Simulation summary

[r2SCAN meta-GGA] Ge1 Ir5 Sc6 (Immm, #71): energy above hull (E_hull) = 66 meV atom⁻¹, cohesive energy (E_coh) = 6.33 eV per atom, total density of states (TDOS) at EF = 0.27 per eV per atom, band-structure Sommerfeld coefficient γ_band = 7.7 mJ/(mol K²), D_calc = 10.65 g/cm3, formation energy with SOC = -1.005 eV per atom
[r2SCAN meta-GGA] Au3 C3 Mo2 Ti4 (C2/c, #15): energy above hull (E_hull) = 71 meV atom⁻¹, cohesive energy (E_coh) = 5.81 eV per atom, total density of states (TDOS) at EF = 0.46 per eV per atom, band-structure Sommerfeld coefficient γ_band = 13.1 mJ/(mol K²), D_calc = 10.14 g/cm3, formation energy with SOC = -0.562 eV per atom
[r2SCAN meta-GGA] Ba2 Hg3 O14 Pd7 (C2/m, #12): energy above hull (E_hull) = 0.0 meV atom⁻¹, cohesive energy (E_coh) = 3.83 eV per atom, total density of states (TDOS) at EF = 0.12 per eV per atom, band-structure Sommerfeld coefficient γ_band = 7.3 mJ/(mol K²), D_calc = 8.40 g/cm3, formation energy with SOC = -0.987 eV per atom
[r2SCAN meta-GGA] BaAuIn (P-6m2): energy above hull (E_hull) = 42 meV atom⁻¹, cohesive energy (E_coh) = 3.31 eV per atom, total density of states (TDOS) at EF = 0.61 per eV per atom, band-structure Sommerfeld coefficient γ_band = 4.29 mJ/(mol K²), D_calc = 7.96 g/cm3, formation energy with SOC = -0.699 eV per atom